DFT results

crystal & space group & theory & 44 component of the elastic stiffness tensor in Voigt notation [GPa] & 55 component of the elastic stiffness tensor in Voigt notation [GPa] & 66 component of the elastic stiffness tensor in Voigt notation [GPa] \\
\hline
Mn3 Ni2 Pt3 & #71 & r²SCAN & 115 & 113 & 110 \\